DFT results

| Formula | Symmetry | Theory | Remark | Result |
|---|---|---|---|---|
| monoclinic TaV5C6 | C2/m | PBEsol | - | volume of the unit cell (24 atoms) 219.5 Å³ |
| Lu2WMo | P4mm | r2SCAN | - | volume of the unit cell 85.66 Å³; number of formula units Z 1 |
| orthorhombic Ni5Tl | Cmmm | HISS | doubtful: the cell isn't fully relaxed | volume of the unit cell 162.1 Å³; number of formula units Z 2 |
| tetragonal ThSn2S4 | I-42d | r²SCAN+rVV10 | - | volume of the unit cell (Z = 4) 646.5 Å³; volume per atom 23.09 Å³ |
| hexagonal YbPdPb | P-62m | PBEsol | - | volume of the unit cell (Z = 3) 198.5 Å³ |
| monoclinic HgZn4Se5 | C2 | r²SCAN+rVV10 | - | volume of the unit cell (40 atoms) 943.2 Å³ |
| Hg2PbSiP4 | I-4 | PET-OMAD-S+D3(BJ) (machine-learned potential) | - | volume of the unit cell (16 atoms) 364.7 Å³ |
| orthorhombic BN | Fmm2 | vdW-DF-cx | - | volume of the unit cell 69.43 Å³; number of atoms in the cell 8; volume per atom 8.679 Å³ |
| tetragonal NaBrF4 | I-4 | r2SCAN | - | volume of the unit cell (12 atoms) 216.7 Å³ |
| trigonal Zr2CN | P3m1 | PET-OMAD-S (machine-learned potential) | - | volume of the unit cell 147.1 Å³; number of atoms in the cell 12; volume per atom 12.26 Å³ |
| orthorhombic K3Cu3Th2S7 | Cmcm | vdW-DF3-opt2 | - | volume of the unit cell (60 atoms) 1379 Å³ |
| cubic W3Ga | Pm-3n | r2SCAN | - | volume of the unit cell 122.9 Å³; number of formula units Z 2; volume per atom 15.36 Å³ |
| rhombohedral LiHSe | R3m | PBE | - | volume of the unit cell (hexagonal axes) 183.9 Å³; number of atoms in the cell 9; volume per atom 20.43 Å³ |
| D022 TaAl3 | - | PBE | - | volume of the unit cell (Z = 2) 127.6 Å³ |
| hcp Fe | - | HSE06 | - | volume of the unit cell (2 atoms) 19.18 Å³ |
| trigonal Ba3MgTa2O9 | P-3m1 | r2SCAN | - | volume of the unit cell 205.6 Å³; number of atoms in the cell 15 |
| cubic NaI | Fm-3m | SCAN | - | volume of the unit cell (Z = 4) 266.3 Å³ |
| tetragonal AlBAs2 | P-4m2 | MS2 | - | volume of the unit cell (Z = 1) 72.10 Å³ |
| trigonal HfV2SSe5 | P3m1 | rev-vdW-DF2 | - | volume of the unit cell (9 atoms) 188.6 Å³ |
| NbPt2Zn | I4/mmm | r2SCAN | - | volume of the unit cell (Z = 2) 122.9 Å³ |
| Be2NF | R-3m | r2SCAN | - | volume of the unit cell (hexagonal axes) 89.64 Å³; number of atoms in the cell 12; volume per atom 7.470 Å³ |
| Cu6P3As | R-3m | PET-OMAD-S (machine-learned potential) | - | volume of the unit cell (hexagonal axes) 461.5 Å³; number of atoms in the cell 30; volume per atom 15.38 Å³ |
| rhombohedral Mn2CrGaO6 | R3 | PET-OMat-S (machine-learned potential) | - | volume of the unit cell (hexagonal axes) 314.8 Å³; number of formula units Z 3; volume per atom 10.49 Å³ |
| B2 MoW | Pm-3m | PBEsol | - | volume of the unit cell 31.04 Å³; number of formula units Z 1; volume per atom 15.52 Å³ |
| hexagonal U2IrZn3 | P63/mmc | r2SCAN | - | volume of the unit cell 213.7 Å³; number of formula units Z 2; volume per atom 17.81 Å³ |
| orthorhombic HfTiS4 | Imma | PBEsol | - | volume of the unit cell (24 atoms) 489.4 Å³; volume per atom 20.39 Å³ |
| rhombohedral Ba2Mg12Ru3Sn2 | R-3m | r2SCAN | - | volume of the unit cell (hexagonal axes, 57 atoms) 1280 Å³; volume per atom 22.45 Å³ |
| trigonal HfPtS4 | P-3m1 | HSE06+D3 | - | volume of the unit cell (Z = 1) 124.0 Å³; volume per atom 20.67 Å³ |
| hexagonal TiZrN2 | P-6m2 | MACE-MPA-0 (machine-learned potential) | - | volume of the unit cell 43.34 Å³; number of atoms in the cell 4; volume per atom 10.83 Å³ |
| trigonal CsLiPtBr6 | P312 | r²SCAN+rVV10 | - | volume of the unit cell 311.1 Å³; number of formula units Z 1 |
| rhombohedral B4C | R-3m | HSE06 | - | volume of the unit cell (hexagonal axes) 328.5 Å³; number of atoms in the cell 45; volume per atom 7.300 Å³ |
| monoclinic BaGd2O3 | C2/m | HISS | - | volume of the unit cell (12 atoms) 195.5 Å³ |